DFT results

[PBEsol+DMFT] Ag3CuNi in Cm, No. 8, under 4 GPa pressure: maximum long-time d-shell magnetic moment in the paramagnetic phase = 0.297 Bohr magnetons, maximum instantaneous local moment of a d shell = 0.977 Bohr magnetons, m*/m_band = 1.754
[PBEsol+DMFT] CrAuTe2 in R-3m, No. 166: maximum long-time d-shell magnetic moment in the paramagnetic phase = 3.409 Bohr magnetons, maximum instantaneous local moment of a d shell = 3.613 Bohr magnetons
[PBEsol+DMFT] InCo2Fe2 in R-3m, No. 166: maximum long-time d-shell magnetic moment in the paramagnetic phase = 2.305 Bohr magnetons, maximum instantaneous local moment of a d shell = 2.602 Bohr magnetons
[PBEsol+DMFT] MnScCsI6 in P312, No. 149, -1.5% equibiaxial strain in (0001): maximum long-time d-shell magnetic moment in the paramagnetic phase = 4.839 Bohr magnetons, maximum instantaneous local moment of a d shell = 4.855 Bohr magnetons